First-principles data

monoclinic SrO$_{2}$ in C2/c, #15
functional: PET-OMat-S (machine-learned potential)
unit cell volume (Z = 4): 187.6 Å³

PdSe in P42/m
functional: DFT (PBEsol)
cell volume V (Z = 8): 312.3 Å³

tetragonal InBaNaP$_{2}$ in I$\bar{4}$m2, #119
functional: HSEsol
conventional cell volume: 244.0 Å³
number of formula units Z: 2
volume per atom: 24.40 Å³

monoclinic CuMn$_{3}$Au$_{8}$ in C2/m, #12
functional: DFT (PBEsol)
unit cell volume: 379.9 Å³
number of atoms in the cell: 24
volume per atom: 15.83 Å³

tetragonal TaW$_{3}$ in P4/mmm, #123
functional: PET-OMAD-S (machine-learned potential)
unit cell volume: 64.41 Å³
number of formula units Z: 1

tetragonal Al$_{3}$Ir$_{2}$ in I4/mmm, #139
functional: DFT (PBEsol)
volume of the conventional unit cell (10 atoms): 138.7 Å³

cubic FeTa in Pm$\bar{3}$m, #221
functional: DFT (PBE)
volume of the unit cell: 28.77 Å³
number of atoms in the cell: 2
volume per atom: 14.38 Å³

cubic AlMoNb$_{2}$ in Fm$\bar{3}$m, #225
functional: PET-MAD-S 1.6 (machine-learned potential)
cell volume: 264.3 Å³
number of atoms in the cell: 16

orthorhombic Cd$_{3}$Ni$_{2}$Ho$_{2}$ in Cmmm, #65
functional: DFT (r2SCAN)
cell volume: 282.1 Å³
number of atoms in the cell: 14

rhombohedral TiAl$_{2}$SrO$_{6}$ in R32, #155
functional: rigid-ion Morse (force field)
unit cell volume (hexagonal axes, 30 atoms): 317.1 Å³

orthorhombic SnNiPa in Pnma, #62
functional: DFT (r2SCAN)
volume of the conventional unit cell: 246.1 Å³
number of atoms in the cell: 12

Mg2Mn3O7 in P-1
functional: DFT (r2SCAN)
cell volume (Z = 2): 253.2 Å³
volume per atom: 10.55 Å³

monoclinic C$_{5}$H$_{4}$N$_{2}$O$_{2}$ in P2$_{1}$/m, #11
functional: HSE06+D3(BJ)
conventional cell volume: 258.1 Å³
number of formula units Z: 2

orthorhombic BN in Fmm2, #42
functional: DFT (LDA)
unit cell volume (8 atoms): 69.00 Å³

rhombohedral MnBO$_{3}$ in R$\bar{3}$c, #167
functional: TM
unit-cell volume (hexagonal axes, Z = 6): 269.0 Å³
volume per atom: 8.967 Å³

orthorhombic Cu$_{2}$SrO$_{3}$ in Cmmm, #65
functional: DFT (PBEsol)
volume of the conventional unit cell (12 atoms): 157.3 Å³
volume per atom: 13.11 Å³